We ran r2SCAN meta-GGA on K7AgO4 (No. 44) and found that its volume of the conventional unit cell is 570.3 Å³ and its number of formula units Z is 2. We ran PBE+D3(BJ) on LiMg2Hg (No. 225) and found that its volume of the conventional unit cell is 293.7 Å³ and its number of formula units Z is 4. When InAl2GaP3Sb (No. 6) is calculated with r2SCAN meta-GGA, the unit cell volume is 190.0 Å³ and the number of formula units Z is 1. When InGe2 (No. 166) is calculated with r2SCAN meta-GGA, the conventional cell volume (hexagonal axes) is 2899 Å³ and the number of atoms in the cell is 117. When stephanite (Ag5SbS4) is calculated with BEEF-vdW, the unit-cell volume (40 atoms) is 917.2 Å³. We ran r2SCAN+U on KCoVO4 (No. 9) and found that its unit cell volume (Z = 4) is 456.7 Å³. When MgTi2B6 (P6/mmm) is calculated with r2SCAN meta-GGA, the unit cell volume is 79.92 Å³ and the number of formula units Z is 1. When Rh2Bi (P63/mmc) is calculated with r2SCAN+rVV10, the unit cell volume is 101.3 Å³ and the number of atoms in the cell is 6. When LaMn6Ge6 (No. 38) is calculated with r2SCAN meta-GGA, the unit cell volume (26 atoms) is 431.9 Å³. We ran DFT (PBE) on Ti2InC MAX phase and found that its unit cell volume is 121.7 Å³ and its number of formula units Z is 2. When MgRuGa (No. 47) is calculated with r2SCAN meta-GGA, the unit cell volume is 54.63 Å³, the number of formula units Z is 1 and the volume per atom is 18.21 Å³. When Ti2V2C3 (No. 12) is calculated with r2SCAN meta-GGA, the unit cell volume is 150.9 Å³ and the number of formula units Z is 2. We ran DFT (PBEsol) on Cd2SnSiAs4 (No. 82) and found that its unit cell volume (16 atoms) is 411.8 Å³. We ran BLYP on AlCu (No. 123) and found that its conventional cell volume (2 atoms) is 27.81 Å³. When RhCu4Zn5 (No. 123) is calculated with DFT (PBEsol), the unit cell volume (10 atoms) is 124.8 Å³. We ran r2SCAN meta-GGA on BiOF (No. 57) and found that its conventional cell volume is 176.9 Å³, its number of formula units Z is 4 and its volume per atom is 14.74 Å³.